Computed values

Compound	Space group	Theory	Result
CaAg6Ga4	P-6m2	r2SCAN	resistivity–mean free path product along the worst axis 15.6 ×10⁻¹⁶ Ω m²
CaLa6Rh4	P1	r2SCAN	resistivity–mean free path product along the worst axis 44.3 ×10⁻¹⁶ Ω m²
Mg2Rh2AgZn5	P4/mbm	r2SCAN	resistivity–mean free path product along the worst axis 27.9 ×10⁻¹⁶ Ω m²
Ti3RhZn2	P4mm	r2SCAN	resistivity–mean free path product along the worst axis 138 ×10⁻¹⁶ Ω m²
WFe2B4	Immm	r2SCAN	resistivity–mean free path product along the worst axis 21.9 ×10⁻¹⁶ Ω m²
Y8C3NSe3	R-3m	r2SCAN	resistivity–mean free path product along the worst axis 54.5 ×10⁻¹⁶ Ω m²
Pd5AuAl	P4/mmm	r2SCAN	resistivity–mean free path product along the worst axis 15.2 ×10⁻¹⁶ Ω m²
Y2Ni3RuGa4	P-4m2	r2SCAN	resistivity–mean free path product along the worst axis 26.3 ×10⁻¹⁶ Ω m²
BaAg5Ga7	Imm2	r2SCAN	resistivity–mean free path product along the worst axis 24.7 ×10⁻¹⁶ Ω m²
Rb5ThO5	C2/m	r2SCAN	resistivity–mean free path product along the worst axis 258 ×10⁻¹⁶ Ω m²; degree of transport spin polarisation -100 %
Ti2MnPt2CuGa2	P-4m2	r2SCAN	resistivity–mean free path product along the worst axis 31.9 ×10⁻¹⁶ Ω m²
ScZr11	P6/mmm	r2SCAN	resistivity–mean free path product along the worst axis 23.8 ×10⁻¹⁶ Ω m²
Hf4C2BiSb	P-6m2	r2SCAN	resistivity–mean free path product along the worst axis 43.7 ×10⁻¹⁶ Ω m²
ZrSb	Cmcm	r2SCAN	resistivity–mean free path product along the worst axis 36.4 ×10⁻¹⁶ Ω m²; degree of transport spin polarisation 6 %
ZrCo3Ga2	P-3m1	r2SCAN	resistivity–mean free path product along the worst axis 36.2 ×10⁻¹⁶ Ω m²
ScTaRu2	P4/mmm	r2SCAN	resistivity–mean free path product along the worst axis 21.2 ×10⁻¹⁶ Ω m²
YPd3B	P4mm	r2SCAN	resistivity–mean free path product along the worst axis 22.8 ×10⁻¹⁶ Ω m²
Hf3VFe8	R3m	r2SCAN	resistivity–mean free path product along the worst axis 19.8 ×10⁻¹⁶ Ω m²; degree of transport spin polarisation 52 %
MgHf2Ga9	P4/mmm	r2SCAN	resistivity–mean free path product along the worst axis 13.5 ×10⁻¹⁶ Ω m²
Pt2Cu3Zn6	P1	r2SCAN	resistivity–mean free path product along the worst axis 13.7 ×10⁻¹⁶ Ω m²
ZrTiZn6	P-6m2	r2SCAN	resistivity–mean free path product along the worst axis 15.7 ×10⁻¹⁶ Ω m²
Ca2RhIn8	P4/mmm	r2SCAN	resistivity–mean free path product along the worst axis 22.8 ×10⁻¹⁶ Ω m²
Sc2AuZn2	I4mm	r2SCAN	resistivity–mean free path product along the worst axis 53.8 ×10⁻¹⁶ Ω m²
Sc2Ga3Al	P63/mmc	r2SCAN	resistivity–mean free path product along the worst axis 15.6 ×10⁻¹⁶ Ω m²